DFT results

1. Rb2AgRhF6 [Fm-3m]: r²SCAN unit cell volume 653.2 Å³, number of atoms in the cell 40, volume per atom 16.33 Å³
2. Co6LiZnGa4 [I4/mmm]: r2SCAN+rVV10 unit cell volume 269.0 Å³, number of formula units Z 2
3. O11 Th4 Y2 [Cm, no. 8]: r²SCAN cell volume (34 atoms) 508.3 Å³, volume per atom 14.95 Å³
4. Bi1 Na1 P2 Se6 [P2$_1$, no. 4]: r²SCAN unit cell volume 525.0 Å³, number of atoms in the cell 20
5. Bi1 O8 Sr3 V1 [R3m, no. 160]: AM05 unit cell volume (hexagonal axes, 39 atoms) 609.6 Å³
6. Ag2 Mg1 S4 Sn1 [I222, no. 23]: r²SCAN volume of the unit cell 371.8 Å³, number of atoms in the cell 16
7. cubic PbTiO3 [Pm-3m]: optB86b-vdW cell volume 60.95 Å³, number of formula units Z 1
8. S1 Sc4 Se2 Si1 [Fmmm, no. 69]: GGA-PBEsol cell volume V 609.0 Å³, number of formula units Z 4
9. Co1 Ir5 Nb2 [I4/mmm, no. 139]: r2SCAN+rVV10 cell volume V 228.7 Å³, number of formula units Z 2
10. CoPt4Pd [P4/mmm]: EAM (force field) unit-cell volume (6 atoms) 85.41 Å³
11. Ba1 Li1 Pb2 [P2$_1$/m, no. 11]: r²SCAN volume of the unit cell 256.9 Å³, number of atoms in the cell 8, volume per atom 32.11 Å³
12. Y2AlSi2 [Immm]: GGA-PBEsol cell volume 198.4 Å³, number of formula units Z 2
13. NaCl-type CaSe: PET-MAD-S 1.6 (machine-learned potential) volume of the unit cell (Z = 4) 210.0 Å³
14. Al3 Ga1 S2 Se1 Te1 [Pm, no. 6]: DFT-LDA volume of the conventional unit cell (8 atoms) 199.9 Å³
15. Al1 Bi2 Cd2 Ga1 Te2 [Pm, no. 6]: r²SCAN unit cell volume 268.6 Å³, number of formula units Z 1
16. Ir1 Ni4 [Immm, no. 71]: SevenNet-l3i5 (machine-learned potential) conventional cell volume 116.0 Å³, number of atoms in the cell 10
17. Cl1 Fe1 Li1 O6 [P312, no. 149]: GGA-PBEsol volume of the unit cell (9 atoms) 86.65 Å³
18. Bi1 Sb1 Te3 [P2/m, no. 10]: PBE+D3(BJ) unit cell volume (Z = 2) 324.5 Å³, volume per atom 32.45 Å³
19. CaAs2O6 [P-31m]: r²SCAN unit cell volume (9 atoms) 103.4 Å³
20. Pd5 Ta1 [Cmmm, no. 65]: r²SCAN volume of the conventional unit cell (Z = 2) 182.0 Å³
21. B4 Ir3 Pb1 Rh1 [P-1, no. 2]: GGA-PBE unit cell volume (Z = 2) 236.3 Å³
22. SrRh2P2 [P3221]: SevenNet-l3i5 (machine-learned potential) unit cell volume (15 atoms) 282.6 Å³
23. Ag5 In3 O4 [Cm, no. 8]: GGA-PBE (remark: doubtful: it relaxed to a cell whose proportions differ from the given one's by over 8%) unit cell volume 481.7 Å³, number of atoms in the cell 24
24. Ta3 W5 [Cmmm, no. 65]: GGA-PBEsol volume of the conventional unit cell (Z = 2) 260.4 Å³